Simulation summary

1. AlCrSbO6 [P312]: r2SCAN+U volume 10 Å^3/atom
2. trigonal BrPV [P3m1], nanosheet, 3-layer stack: PBE+D3(BJ) cleaving energy 0.6 J/m2
3. trigonal BaMg2Sb2 [P-3m1], temperature: 600, carriers: holes, doping: 19: DFT-r2SCAN AMSET hole mobility along the second-best axis at 600 K 27 cm² V⁻¹ s⁻¹, relative contribution of polar optical phonons to hole scattering in the pure crystal at 600 K 93 %, AMSET carrier mobility at a p-type doping level of 10¹⁹ cm⁻³ and T = 600 K 43 cm² V⁻¹ s⁻¹, σ (p = 10¹⁹ cm⁻³, 600 K, AMSET) 68 S/cm, hole deformation potential 2.7 eV
4. Ga2SeS, neutral S-on-Se antisite in a sheet, 36-atom cell: HSE06@PBE computed max. energy gap near E_F 3.046 eV, computed gap between the highest occupied and lowest unoccupied levels 3.046 eV
5. tetragonal Ba4KOSb3 [I4/mcm]: r2SCAN+rVV10 mass density 4.98 g cm⁻³, energy above the lowest-energy combination of other phases -42 meV/atom, cohesive energy per atom 3.92 eV per atom
6. K2SiAs2 [Ibam]: DFT-HSE06 computed minimum direct band gap 2.08 eV
7. trigonal F6Hg3Sb [P-3m1]: r2SCAN+rVV10 mass density 7.17 g cm⁻³, energy above the lowest-energy combination of other phases 29 meV/atom, cohesive energy per atom 2.84 eV per atom, electronic density of states at the Fermi level N(E_F) 0.12 per eV per atom
8. rutile GeO2 [P42/mnm]: DFT-PBEsol min. optical phonon freq. at Γ (imag. as negative) 147.5 cm-1
9. Sr2Ta3N6 [C2/m]: DFT-PBE mass density 8.62 g cm⁻³, energy above the lowest-energy combination of other phases 38 meV/atom, cohesive energy per atom 6.46 eV per atom, electronic density of states at the Fermi level N(E_F) 0.23 per eV per atom
10. IrI2Cl [P-1]: r2SCAN+rVV10 (remark: without LO-TO splitting) highest optical phonon frequency at Γ 284 cm-1
11. L10 FeNi: DFT-PBE bulk modulus B 188 GPa
12. cubic GaLi [Fd-3m]: DFT-PBEsol min. optical phonon freq. at Γ (imag. as negative) 174.2 cm-1
13. monoclinic CO6Si2 [C2], neutral Si-site vacancy, 36-atom supercell: PBE+D3(BJ) net magnetic moment of the simulation cell (spin only) 4 μB, maximum atom-resolved spin moment 0.850 μB
14. MoTeSe, sheet: DFT-PBEsol (remark: doubtful) E_vac − E_VBM 5.2 eV
15. tetragonal C4Si3Ti [P-4m2], -2% (001) biaxial strain: DFT-PBEsol elastic tensor component C13 148.7 GPa, elastic tensor component C33 392.8 GPa, elastic tensor component C44 45.12 GPa, E(ε) − E(0) 10.64 meV/atom, average of the two in-plane principal stresses (tension taken as positive) -7.763 GPa, VRH Poisson's ratio 0.343
16. TiSiO4 [I-4m2], -1.2% uniaxial strain along [110]: DFT-HSE06 computed lowest direct band-gap energy E_dir 3.909 eV